Ba4CaPo5 (space group R-3m) by r2SCAN+rVV10 → unit cell volume (hexagonal axes, 30 atoms) 1298 Å³, volume per atom 43.27 Å³
Cd₃HgSe₆Zn₂ (space group P3m1) by Stillinger-Weber (force field) → unit cell volume 311.5 Å³, number of atoms in the cell 12
Ga6SbPTe4 (space group C2/m) by DFT (PBEsol) → unit cell volume 560.6 Å³, number of atoms in the cell 24
Bi₄Hf₅ (space group I4/m) by HSE06 hybrid DFT → unit cell volume (Z = 2) 469.2 Å³
AsGa₆P₅ (space group P3m1) by WC → unit cell volume (Z = 1) 251.6 Å³
defect chalcopyrite HgGa2S4 (space group I-4) by DFT-LDA → unit cell volume 299.3 Å³, number of atoms in the cell 14
Ge₆Si₅Sn (space group Pm) by PET-OMAD-S (machine-learned potential) → unit cell volume 267.5 Å³, number of atoms in the cell 12, volume per atom 22.29 Å³
PbNb2Mo4S12 (space group Pnnm) by r2SCAN+rVV10 → unit cell volume (Z = 2) 804.8 Å³, volume per atom 21.18 Å³
Al₄Cu₃GaSr₂ (space group P4̄m2) by r2SCAN meta-GGA → unit cell volume (Z = 1) 195.2 Å³
Br₆RbSb (space group F4̄3m) by r2SCAN+rVV10 → unit cell volume 1168 Å³, number of formula units Z 4
Mg2Ge3O8 (space group C2/m) by SevenNet-l3i5 (machine-learned potential) → unit cell volume 279.7 Å³, number of formula units Z 2
FSbSrZn (space group P4/nmm) by r2SCAN meta-GGA → unit cell volume (Z = 2) 174.7 Å³, volume per atom 21.84 Å³
Ca2Hf3S8 (space group Pbam) by r2SCAN meta-GGA → unit cell volume (26 atoms) 642.2 Å³
AgAsSr₄ (space group P2/m) by r2SCAN+D3(BJ) → unit cell volume (Z = 1) 251.2 Å³
N₄PtSi₄Zn (space group P4₂/mcm) by r2SCAN+D3(BJ) → unit cell volume 566.1 Å³, number of atoms in the cell 20
chalcopyrite AgFeSe₂ by r2SCAN meta-GGA → unit cell volume 384.3 Å³, number of formula units Z 4
C₄MoNbSi₂ (space group P3m1) by PET-OMat-S (machine-learned potential) → unit cell volume (Z = 2) 192.6 Å³
AsBa₉Bi₂O₃ (space group P3̄m1) by r2SCAN meta-GGA → unit cell volume (Z = 1) 470.9 Å³, volume per atom 31.40 Å³
CsCl-type RhZr by DFT (PBE) → unit cell volume (2 atoms) 35.72 Å³, volume per atom 17.86 Å³
CN₂O₂Pr₂ (space group P3̄m1) by SevenNet-0 (machine-learned potential) → unit cell volume 114.4 Å³, number of atoms in the cell 7
RuTa₃W₂ (space group P3m1) by MS0 → unit cell volume (Z = 1) 96.57 Å³
BST50 (BaSrTi₂O₆) (space group R3m) by rigid-ion Morse (force field) (remark: doubtful) → unit cell volume (hexagonal axes, 30 atoms) 373.9 Å³
Ga7AlAs8 (space group Cm) by GFN1-xTB (tight binding) → unit cell volume 761.0 Å³, number of formula units Z 2
Ga2PSb (space group R3m) by DFT (PBEsol) → unit cell volume (hexagonal axes) 290.5 Å³, number of formula units Z 3